Calculated properties

According to HSE06 + SOC, the junction between AlAsP (P fraction 0.0625) and AlGaP (Al fraction 0.25) grown on GaAs0.3125P0.6875(001) has an electron barrier from the first layer into the second of 0.244 eV, a hole barrier from the first layer into the second of 0.118 eV, a computed first layer's gap of 1.752 eV and a computed second layer's gap of 2.115 eV. At the r²SCAN level, Fe5Ge in Cmmm shows a states at the Fermi level of 0.54 per eV per atom. According to r2SCAN+rVV10, OsTl4O5 in I4 has a computed least direct gap with spin-orbit coupling of 0.61 eV. At the r²SCAN level, Pt7Ni4Ti in P-1 shows a plasma frequency of 3.45 eV, a rms Fermi velocity of 2.71 ×10⁵ m/s, a resistivity times mean free path of 12.9 ×10⁻¹⁶ Ω m², a lowest plasma frequency of 3.17 eV, a highest plasma frequency of 3.87 eV and a resistivity times mean free path along best axis of 10.8 ×10⁻¹⁶ Ω m². At the r²SCAN level, Ga2CuY8 in C2/m shows a mean Bader charge (Y) of 0.95 e, a mean Bader charge (Cu) of -2.53 e and a mean Bader charge (Ga) of -2.52 e. At the r²SCAN level, GaRuMg in Cmcm shows a formation energy of -0.27 eV/atom. At the r2SCAN+rVV10 and r2SCAN level, ScInS3 in Cmc21 shows an elastic constant (C11) of 105 GPa, an elastic constant (C12) of 19.9 GPa, an elastic constant (C13) of 36.7 GPa, an elastic constant (C22) of 42.5 GPa, an elastic constant (C23) of 15.3 GPa and an elastic constant (C33) of 121 GPa. According to r2SCAN+rVV10, In2S3 in Pbam has an electron mass within layers of 0.19 m_e, an electron density of states mass of 0.20 m_e, an effective density of conduction states at 300 K of 2.2e+18 per cm³, a distance to the next conduction band of 1.02 eV, a hole mass of 1.1 m_e and a hole mass within layers of 1.8 m_e. According to r²SCAN, AlPdCoSc in F-43m has an electrons per atom (filled shells, Sc 3d) of 1.9, a band centre from the Fermi level (filled shells, Sc 3d) of -2.41 eV, an electrons per atom (filled shells, Co 3d) of 7.9, a band centre from the Fermi level (filled shells, Co 3d) of -2.02 eV, an electrons per atom (filled shells, Pd 4d) of 9.2 and a band centre from the Fermi level (filled shells, Pd 4d) of -4.00 eV. According to r²SCAN, SnGa2Ba8 in C2/m has a states at Fermi level with spin-orbit coupling of 0.43 per eV per atom. At the M06-SX level, chalcopyrite ZnSnN2 in I-42d shows a computed band gap of 1.60 eV. According to r²SCAN, Y15GdO24 in C2 has a mean Bader charge (Gd) of 2.12 e, a mean Bader charge (Y) of 2.21 e and a mean Bader charge (O) of -1.47 e. At the r²SCAN level, Ga2Cu4MnSc in P4/mmm shows a mean Bader charge (Sc) of 1.50 e, a mean Bader charge (Mn) of 0.70 e, a mean Bader charge (Cu) of -0.47 e and a mean Bader charge (Ga) of -0.16 e. According to r²SCAN, ZrLaC2 in R-3m has a density of states within about 0.2 eV of the Fermi level of 0.613 states/eV per atom and a mean Fermi velocity of 4.390 10⁵ m/s. At the SevenNet-l3i5+D3(BJ) (machine-learned potential) level, Zn3S2Se in R3m (under biaxial strain of +3% in the (0001) plane) shows a volume of 21.4 Å³/atom. According to r²SCAN, Ru2ThSi2 in I4/mmm has a volume of 17.3 Å³/atom.